Calculated properties

r2SCAN gives CoNiP6 [C2/m, No. 12] a main component Vzz of the EFG tensor at Co of -2.67 ×10²¹ V/m², an asymmetry parameter of the electric field gradient at Co of 0.16, a magnitude of e²qQ/h at the Co site of 27.1 MHz, a frequency of the uppermost Co NQR line of 5.79 MHz, a main component Vzz of the EFG tensor at Ni of -2.33 ×10²¹ V/m² and an asymmetry parameter of the electric field gradient at Ni of 0.18.
r2SCAN+U gives NiInTeO6 [P42nm] a mean phonon frequency ⟨ω⟩ for Ni atoms of 267 1/cm, a mean phonon frequency ⟨ω⟩ for In atoms of 177 1/cm, a mean phonon frequency ⟨ω⟩ for Te atoms of 239 1/cm and a mean phonon frequency ⟨ω⟩ for O atoms of 449 1/cm.
HSE12s gives a (1 0 0) slab of BaPt2Zn2 [I4/mmm, No. 139] (4.3 Å film) (remark: doubtful: it includes the strain energy of another functional's geometry) a surface energy σ of 0.90 J/m2.
r2SCAN+rVV10 with HSE06 band edges predicts that a Ba2SnO4 (001)/TbPO4 (110) junction (remark: 4f levels left out) has a band offset VBM(film) − VBM(substrate) of 1.43 eV and a band offset CBM(film) − CBM(substrate) of -2.06 eV.